First-principles data

* PdYb (Pm3̄m): DFT (r2SCAN) colour CIELAB (L*) 84, colour CIELAB (a*) 0.00, colour CIELAB (b*) 16, colour CIELAB (C*) 16
* Ga₃Pd₄Ba₂Si (P4̄m2): DFT (r2SCAN) colour CIELAB (L*) 85, colour CIELAB (a*) -4, colour CIELAB (b*) 14, colour CIELAB (C*) 15
* LaGa2Al6 (P4/mmm): DFT (r2SCAN) colour CIELAB (L*) 89, colour CIELAB (a*) 0.00, colour CIELAB (b*) -1, colour CIELAB (C*) 1
* Ni₃Zr₂Si (P6₃/mmc): DFT (r2SCAN) colour CIELAB (L*) 81, colour CIELAB (a*) -1, colour CIELAB (b*) 3, colour CIELAB (C*) 3
* RhPd2Pt (P4/mmm): DFT (r2SCAN) colour CIELAB (L*) 89, colour CIELAB (a*) 0.00, colour CIELAB (b*) 3, colour CIELAB (C*) 3
* In₅CuLa (P4/mmm): DFT (r2SCAN) colour CIELAB (L*) 88, colour CIELAB (a*) 0.00, colour CIELAB (b*) 6, colour CIELAB (C*) 6
* AlAuPdTi (F4̄3m): DFT (r2SCAN) colour CIELAB (L*) 70, colour CIELAB (a*) -2, colour CIELAB (b*) -1, colour CIELAB (C*) 2
* Al₄Cu₉Ca (I4/mcm): DFT (r2SCAN) colour CIELAB (L*) 83, colour CIELAB (a*) 3, colour CIELAB (b*) 7, colour CIELAB (C*) 7
* CdBa₂ (I4/mmm): r2SCAN+rVV10 colour CIELAB (L*) 78, colour CIELAB (a*) 2, colour CIELAB (b*) 8, colour CIELAB (C*) 8
* PtSc₂Sb (Amm2): DFT (r2SCAN) colour CIELAB (L*) 77, colour CIELAB (a*) -5, colour CIELAB (b*) 5, colour CIELAB (C*) 7
* Cu₄Sr₂Ge₃Si (P4̄m2): DFT (r2SCAN) colour CIELAB (L*) 79, colour CIELAB (a*) -1, colour CIELAB (b*) 30, colour CIELAB (C*) 30
* Cu₃Fe (R3̄m): DFT (r2SCAN) colour CIELAB (L*) 81, colour CIELAB (a*) 2, colour CIELAB (b*) 3, colour CIELAB (C*) 4
* Rh₂ScSi₃ (I4/mmm): DFT (r2SCAN) colour CIELAB (L*) 72, colour CIELAB (a*) 5, colour CIELAB (b*) 0.00, colour CIELAB (C*) 5
* IrRhO₄ (I4₁md): DFT (r2SCAN) colour CIELAB (L*) 55, colour CIELAB (a*) 2, colour CIELAB (b*) -5, colour CIELAB (C*) 6
* Pd₃Ba₂P (Pmm2): DFT (r2SCAN) colour CIELAB (L*) 73, colour CIELAB (a*) -2, colour CIELAB (b*) 3, colour CIELAB (C*) 3
* IrCa₂N₂ (I4/mmm): DFT (r2SCAN) colour CIELAB (L*) 71, colour CIELAB (a*) -3, colour CIELAB (b*) -3, colour CIELAB (C*) 4
* SrPd2In2 (P4/nmm): DFT (r2SCAN) colour CIELAB (L*) 87, colour CIELAB (a*) -5, colour CIELAB (b*) 17, colour CIELAB (C*) 17
* Ni₃Sc (P6₃/mmc): DFT (r2SCAN) colour CIELAB (L*) 83, colour CIELAB (a*) -1, colour CIELAB (b*) 3, colour CIELAB (C*) 3
* BiIn₂Pd₆ (P6̄2m): DFT (r2SCAN) colour CIELAB (L*) 82, colour CIELAB (a*) -2, colour CIELAB (b*) 8, colour CIELAB (C*) 9
* cubic Laves phase Al₂Lu: DFT (r2SCAN) colour CIELAB (L*) 85, colour CIELAB (a*) -3, colour CIELAB (b*) 2, colour CIELAB (C*) 3
* Cu₂ScLaAs₄ (P4mm): DFT (r2SCAN) colour CIELAB (L*) 74, colour CIELAB (a*) 0.00, colour CIELAB (b*) -2, colour CIELAB (C*) 2
* La2Sc2CSb2 (I4/mmm): DFT (r2SCAN) colour CIELAB (L*) 66, colour CIELAB (a*) -2, colour CIELAB (b*) -4, colour CIELAB (C*) 4
* SnAgSeS (P4mm): r2SCAN+rVV10 colour CIELAB (L*) 52, colour CIELAB (a*) 10, colour CIELAB (b*) -17, colour CIELAB (C*) 20
* Y₅CTe₅ (C2/m): r2SCAN+rVV10 colour CIELAB (L*) 63, colour CIELAB (a*) 1, colour CIELAB (b*) -1, colour CIELAB (C*) 2
* InAu₄MgSc₂ (R3̄m): DFT (r2SCAN) colour CIELAB (L*) 76, colour CIELAB (a*) 6, colour CIELAB (b*) 5, colour CIELAB (C*) 8
* IrPd₂Se₂ (Ibam): DFT (r2SCAN) colour CIELAB (L*) 78, colour CIELAB (a*) -2, colour CIELAB (b*) 2, colour CIELAB (C*) 3
* MgYLa₂N (P4/mmm): r2SCAN+rVV10 colour CIELAB (L*) 79, colour CIELAB (a*) -1, colour CIELAB (b*) 5, colour CIELAB (C*) 5
* TiRhBiO₆ (P312): DFT (r2SCAN) colour CIELAB (L*) 51, colour CIELAB (a*) -5, colour CIELAB (b*) -9, colour CIELAB (C*) 10
* InTa₄SiC₂ (P6̄m2): DFT (r2SCAN) colour CIELAB (L*) 76, colour CIELAB (a*) 1, colour CIELAB (b*) 4, colour CIELAB (C*) 4
* Sn₄IrCo (P4/mmm): DFT (r2SCAN) colour CIELAB (L*) 77, colour CIELAB (a*) -5, colour CIELAB (b*) 3, colour CIELAB (C*) 6
* Sc3ZrPt4 (I4/mmm): DFT (r2SCAN) colour CIELAB (L*) 78, colour CIELAB (a*) -6, colour CIELAB (b*) 46, colour CIELAB (C*) 46
* Hf₄C₂AsP (P6̄m2): DFT (r2SCAN) colour CIELAB (L*) 70, colour CIELAB (a*) 3, colour CIELAB (b*) 1, colour CIELAB (C*) 3